First-principles data

Task: estimate the DFT-r2SCAN result for Ho3Ir2Ge3 in Cmcm (remark: 4f levels left out).
Answer: energy above hull (E_hull) 3 meV atom⁻¹, N(EF) 0.37 per eV per atom, unrenormalized Sommerfeld coefficient γ0 6.88 mJ/(mol K²), mass per unit volume 11.55 g/cc and DFT+SOC formation energy -1.036 eV per atom

Q: What does DFT-r2SCAN give for Sr2MgCu2Zn in Ibam?
A: The energy above hull (E_hull) is 76 meV atom⁻¹, the cohesive energy per atom is 2.49 eV per atom, the N(EF) is 0.56 per eV per atom, the unrenormalized Sommerfeld coefficient γ0 is 7.92 mJ/(mol K²) and the mass per unit volume is 4.37 g/cc.

Q: What does DFT-r2SCAN give for La9Co2Sn3 in P-3m1, #164?
A: The energy above hull (E_hull) is 28 meV atom⁻¹, the cohesive energy per atom is 4.39 eV per atom, the N(EF) is 0.74 per eV per atom, the unrenormalized Sommerfeld coefficient γ0 is 24.4 mJ/(mol K²), the mass per unit volume is 6.70 g/cc and the DFT+SOC formation energy is -0.488 eV per atom.

Q: What does DFT-r2SCAN give for Al in P4132, #213?
A: The energy above hull (E_hull) is 77 meV atom⁻¹, the cohesive energy per atom is 3.52 eV per atom, the N(EF) is 0.39 per eV per atom, the unrenormalized Sommerfeld coefficient γ0 is 0.91 mJ/(mol K²) and the mass per unit volume is 2.72 g/cc.
As measured, Al (Fm-3m) has a cohesive energy of 3.34 eV per atom. As measured, Al (cubic, Fm-3m) has a density of 2.7 g/cm³ (293 K). As measured, Al (face-centered cubic, Fm-3m) has a Sommerfeld coefficient of 1.35 mJ/(mol K²).